CrMoW2N4 [#187], Va_N^0 (next to 3 Cr and 3 W), 32-atom cell, chemical potentials of the pure elements | r²SCAN+SOC | defect formation energy: 0.93 eV
SnGe11 [C222], neutral Sn-on-Ge antisite (site 5 of 5), 24-atom cell, Sn-rich | DFT-PBEsol | defect formation energy: 0.25 eV
Co2TiO4 [Imma], neutral Ti-on-Co antisite (6-fold site), 28-atom cell, from the pure elements | r²SCAN+rVV10 (remark: not the ground state) | defect formation energy: -4.51 eV
RhAg2Br6 [#162], Va_Br^0, 27-atom cell, chemical potentials of the pure elements | OFR2 (remark: doubtful: it includes the strain energy of another functional's geometry) | defect formation energy: 1.53 eV
ordered Ga0.5Al0.5P [#156], Al_Ga^0 (site 3 of 4), 48-atom cell, chemical potentials of the pure elements | hybrid DFT (HSE06) (remark: doubtful: it includes the strain energy of another functional's geometry) | defect formation energy: -0.44 eV
Y2Co(SO4)2(TeO3)2 [P-1], neutral Co vacancy, Co-rich | r²SCAN+U | defect formation energy: 4.46 eV
MgCdZn2O4 [R3m], neutral Cd vacancy, 32-atom cell, from the pure elements | PBEsol+D3(BJ) (remark: doubtful: it includes the strain energy of another functional's geometry) | defect formation energy: 5.42 eV
ScSeS [#2], Va_Se^0, 36-atom cell, chemical potentials of the pure elements | DFT (r2SCAN) | defect formation energy: 0.15 eV
Cs2GeSe4 [P-1], neutral Se vacancy (site 1 of 3), 28-atom cell, from the pure elements | PET-OMAD-S+D3(BJ) (machine-learned potential) | defect formation energy: 1.23 eV
Bi2ZnPd9 [#123], Zn_Pd^0 (site 4 of 4), 24-atom cell, chemical potentials of the pure elements | DFT-PBEsol | defect formation energy: -0.22 eV
Al2Pd3Y [#194], Va_Al^0, 36-atom cell, chemical potentials of the pure elements | MACE-MPA-0 (machine-learned potential) | defect formation energy: 2.05 eV
Re2Mo2S7Se [#6], Va_S^0 (site 1 of 7), 24-atom cell, chemical potentials of the pure elements | SevenNet-0 (machine-learned potential) (remark: doubtful: it includes the strain energy of another functional's geometry) | defect formation energy: 1.86 eV
AlCu3S4 [#121], Al_Cu^0 (site 1 of 2), 40-atom cell, chemical potentials of the pure elements | hybrid DFT (HSE06) (remark: doubtful: it includes the strain energy of another functional's geometry) | defect formation energy: -3.49 eV
Ba3SrBiO6 [R-3], neutral Sr vacancy, Sr-rich | DFT (r2SCAN) | defect formation energy: 3.90 eV
ordered Ge0.5Si3.5C [#160], Va_Si^0 (site 2 of 7), 30-atom cell, chemical potentials of the pure elements | DFT-PBEsol | defect formation energy: 1.04 eV
Cr3ScLi4Si4O16 [#3], Va_O^0, O-rich limit | r²SCAN+U | defect formation energy: 6.06 eV
NbZrTe4 [#164], Va_Zr^0, 24-atom cell, chemical potentials of the pure elements | rVV10 | defect formation energy: 3.99 eV
NiCo4Fe5 [#83], Ni_Co^0, 30-atom cell, chemical potentials of the pure elements | DFT (r2SCAN) (remark: doubtful: it includes the strain energy of another functional's geometry) | defect formation energy: 0.58 eV
InNb2 [#139], Va_Nb^0, 27-atom supercell, Nb-rich conditions | DFT (r2SCAN) | defect formation energy: 2.20 eV
In8N3Sb5 [Cm], neutral In vacancy (site 1 of 8), 48-atom cell, from the pure elements | hybrid DFT (HSE06) (remark: doubtful: it includes the strain energy of another functional's geometry) | defect formation energy: 1.00 eV
In2Cu9Sc [#12], Cu_In^0, 36-atom cell, chemical potentials of the pure elements | PET-OMAD-S (machine-learned potential) | defect formation energy: 0.67 eV
PdPt2Ti2 [#127], Va_Pd^0, 30-atom cell, chemical potentials of the pure elements | DFT (LDA) (remark: doubtful: it includes the strain energy of another functional's geometry) | defect formation energy: 2.65 eV
ordered Ta0.1875Nb0.8125 [#38], Nb_Ta^0 (next to 6 Nb and 2 Ta), 32-atom supercell, Ta-rich conditions | DFT-PBEsol | defect formation energy: 0.00 eV
M'-type TaLuO4, Va_Lu^0, Lu-rich limit | DFT (r2SCAN) | defect formation energy: 14.80 eV